NaTlMnCl4 (#11); r2SCAN+U+rVV10; dNN(Mn–Cl): 2.34 Å; dNN(Na–Cl): 2.77 Å; dNN(Tl–Cl): 3.05 Å
ordered Ga0.25Al0.75P (#215), electron carriers; PBEsol on HSE06 bands; drift mobility at 300 K: 310 cm²/(V s); μw (300 K): 350 cm²/(V s); diffusivity at 300 K: 8.0 cm²/s; momentum relaxation time at 300 K: 81 fs; acoustic phonon contribution to resistivity (to the nearest 5%): 25; conductivity effective mass at 300 K: 0.46 mₑ
RuB (ruthenium monoboride) (#71); r2SCAN; resistivity ρ at 300 K: 6.7 micro-ohm cm
4H-SiC with an amorphous Ga0.6Ti0.4O1.7 overlayer; r2SCAN with hybrid band edges (remark: a learned potential made the glass; this method failed a lab check: barrier for electrons); conduction-band offset ΔEc (Ga0.6Ti0.4O1.7 minus 4H-SiC): -0.153 eV
(010)-oriented TiTaO4 surface (#65), top layer O, then TiTaO2; r2SCAN; atom-projected moment m of the Ti atoms closest to the surface: 0.53 μB
TbNi5Ge3 (#62); r2SCAN; 4p orbital population per Ge atom (occupied states): 3.1; centre of gravity of the occupied Ge 4p states with respect to the Fermi energy: -4.01 eV
TiCuIn2 (#123); r2SCAN; plasma frequency: 3.63 eV; Fermi velocity vF (rms): 4.76 ×10⁵ m/s; ρλ: 19.9 ×10⁻¹⁶ Ω m²; smallest intraband plasma frequency: 3.30 eV; maximum plasma energy ħω_p: 4.20 eV; ρ0λ along the best axis: 15.0 ×10⁻¹⁶ Ω m²
YPdPtSi2 (#129); r2SCAN; lightness in the CIE L*a*b* color space: 72; color coordinate a*: 1; CIELAB b*: 8; C*: 8
Pb2Mn(BO3)2 (#12); r2SCAN+U; hole mass 6° off the ab-plane normal: 28 mₑ; effective hole mass parallel to b: 32 mₑ
Mn2GeCl6 (#12); r2SCAN+U+rVV10; 3d orbital population per Mn atom (occupied states): 5.2; VBM-referenced center of mass of the occupied Mn 3d partial DOS: -3.02 eV; 4s orbital population per Ge atom (occupied states): 2.0; VBM-referenced center of mass of the occupied Ge 4s partial DOS: -5.76 eV; 4p orbital population per Ge atom (occupied states): 1.5; 3p orbital population per Cl atom (occupied states): 5.5
Y12Ni6Pb (#204); r2SCAN (remark: metallic, and in good metals electrons carry most of the heat); B/G ratio: 2.03; compressional wave velocity: 4.12 km s⁻¹; transverse acoustic velocity: 2.24 km s⁻¹; Debye velocity: 2.50 km s⁻¹; Debye temperature: 257 K; κph,min: 0.57 W/(m K)
Mn2Pt5Ga (Pbam); r2SCAN; unsigned on-site spin magnetic moment (Mn, w/ SOC): 4.08 μB